Calculated properties

* AgSbSeO$_{2}$F$_{6}$ (space group P2$_{1}$/c): r2SCAN unit cell volume (44 atoms) 682.9 Å³
* MgBi2HfO6 (space group R3): PBEsol unit cell volume (hexagonal axes) 400.9 Å³, number of formula units Z 3, volume per atom 13.36 Å³
* In$_{3}$GaP$_{2}$As$_{2}$ (space group R3m): PBE unit cell volume (hexagonal axes) 636.9 Å³, number of formula units Z 3
* SrP4O11 (space group P2): r2SCAN unit cell volume 211.5 Å³, number of atoms in the cell 16